Calculated properties

[DFT (r2SCAN)] L21 AlPd₂Sc: magnetic moment per atom = 0.00 μB per atom
[r2SCAN+rVV10] AgCaCl₃ [R-3c, No. 167]: volume per atom = 25.6 Å3/atom
[r2SCAN+rVV10] VLaOSe₂ [C2/m, No. 12]: volumetric mass density = 6.31 g/cm3, decomposition energy ΔEd (compound minus competing phases) = -1 meV per atom, cohesive energy (E_coh) = 5.74 eV/atom
[hybrid DFT (HSE06)] Al₂TeO₆ [P-31m, No. 162]: calculated direct gap Eg^dir = 3.60 eV
[rev-vdW-DF2] GeBiSbTe₄ [R3m, No. 160], free-standing 2D crystal, 1L (remark: doubtful): E_vac − E_VBM = 5.37 eV
[DFT-PBEsol] Y₂O₃ (yttrium(III) oxide) [R-3c, No. 167]: εs = 15.7 [experimental value: Y2O3 (Ia-3): static permittivity 15 (approximate value)]
[r2SCAN+U fit to orders] Co₂Ni₂ZnO₅ [I4/mmm, No. 139]: paramagnetic Curie temperature θp by total-energy mapping of magnetic orders = -244 K
[DFT-PBEsol] Ti₂CSb [P6₃/mmc, No. 194], wavelength: 800, thickness: 10: lowest plasma energy ħω_p over all polarisations = 3.54 eV, ωp,mid/ωp,max (principal values) = 1, reflectance (800 nm) = 57 %, localized surface plasmon resonance quality factor −ε1/ε2 at 800 nm = 0.03, CIELAB L* = 76, CIE a* = 5